Calculations on In₅Au₄Sr₂ (Immm, orthorhombic) with DFT-r2SCAN yield a spectral width of the hyperbolic regime of 0.00 eV and a mean interband ε″ (800–2500 nm) of 55.
Calculations on SrLaAu2Ge2 (Imm2) with DFT-r2SCAN yield a spectral width of the hyperbolic regime of 0.00 eV and a mean interband ε″ (800–2500 nm) of 25.
Calculations on Ga₅Ag₂ (R3̄m, rhombohedral) with DFT-r2SCAN yield a spectral width of the hyperbolic regime of 0.00 eV and a mean interband ε″ (800–2500 nm) of 89.
Calculations on Ga₂In₆Ba (P4/mmm, tetragonal) with DFT-r2SCAN yield a spectral width of the hyperbolic regime of 0.00 eV and a mean interband ε″ (800–2500 nm) of 70.